Calculated properties

LiVIrIn (F$\bar{4}$3m) / r²SCAN / static dielectric constant ε$_{0}$ 58
YScV$_{2}$O$_{8}$ (I$\bar{4}$m2) / r²SCAN / static dielectric constant ε$_{0}$ 16
Ta$_{2}$O$_{3}$Cl$_{4}$ (C2/m) / r2SCAN+D4 / static dielectric constant ε$_{0}$ 25
ScAl$_{2}$N$_{3}$ (I$\bar{4}$m2) / GGA-PBEsol / static dielectric constant ε$_{0}$ 10